crystal; space group; system; theory; intragranular κ_lat along the a axis (grain size 100 nm) [W m-1 K-1]; phonon thermal conductivity in the b direction inside one 100 nm grain [W m-1 K-1]; κ_L ∥ c (within one 100 nm grain) [W m-1 K-1]
La3CuO6; P2/m, #10; calculated at 300 K; DFT-r2SCAN; 4.2; 4.2; 3.7
NaSmS2; R-3m; at 600 K; DFT-r2SCAN; 1.8; 1.8; 0.62
Ba2BiInS5; Cmc21, #36; calculated at 600 K; r2SCAN+rVV10; 1.3; 0.50; 0.55
Mg5Ni3O8; R-3m, #166; calculated at 600 K; r2SCAN+U; 8.2; 8.2; 6.8
pyroxene CaCoGe2O6; -; calculated at 600 K; r2SCAN+U; 2.3; 2.0; 3.1
CsErCdTe3; Cmcm; at 300 K; r2SCAN+rVV10; 1.3; 0.38; 0.97
FeTi4(PO4)6; P-1, #2; calculated at 600 K; r2SCAN+U; 1.6; 1.5; 1.5
Pt2AuS4; P2/m; at 300 K; DFT-r2SCAN; 1.5; 1.3; 1.1